palladium germanide (Pd8Ge) (I4/mmm, No. 139); r2SCAN; total spin moment per formula unit: 0.00 μB
barium gold arsenide (Ba3Au2As2) (Immm, No. 71); PBE; magnetic moment per formula unit: 0.00 μB
1T-NiLi2O2; BLYP (remark: other calculations of this phase find no net moment); total spin moment per formula unit: 2.0 μB
thallium tin arsenide (TlSnAs2) (R-3m, No. 166); r2SCAN; total spin moment: 0.00 μB/formula unit
intermetallic LuTi2Co3 (P4/mmm, No. 123); r2SCAN (remark: another spin order may be lower); magnetic moment per formula unit: 2.14 μB
lutetium copper magnesium telluride (LuCuMgTe3) (R3m, No. 160); r2SCAN; net moment: 0.00 μB/formula unit
WNi3P5 (P21/m); r2SCAN+rVV10; net magnetic moment: 0.00 μB per formula unit
CaBiNiO(PO4)2 (Pnma); r2SCAN+U; total spin moment: 0.00 μB/formula unit
FeGeOS (P4/nmm, No. 129); LDA (remark: another spin order may be lower); total spin moment: 3.42 μB/formula unit
Ti10Si5Te2 (Ccce, No. 68); r2SCAN; net moment: 0.00 μB per formula unit
intermetallic Li2CePb3 (P-3m1, No. 164); PBE; net magnetic moment per formula unit: 0.00 μB
copper manganese fluoride (CuMnF4) (P-1, No. 2); r2SCAN+rVV10; total spin moment: 0.00 μB per formula unit